First-principles data

| Formula | Symmetry | Method | Remark | ΔE relative to the pyrite structure [meV/atom] |
|---|---|---|---|---|
| monoclinic NiP2 | C2/c | SCAN | doubtful: it includes the strain energy of another functional's geometry | 16.46 |